Compound, Symmetry, Case, Theory, Result
Y4Ga2O (yttrium gallium oxide), "I4/mmm, No. 139", temperature: 300, Boltzmann equation in r2SCAN, r2SCAN average phonon linewidth-to-frequency ratio at room temperature 23.2 %
CsIrTaO6, Imma, temperature: 300, Boltzmann equation in r2SCAN, r2SCAN average phonon linewidth-to-frequency ratio at room temperature 2.1 %; fractional contribution of intermode tunnelling to κ_ph at room temperature from the phonon Boltzmann equation in r2SCAN 9.02 %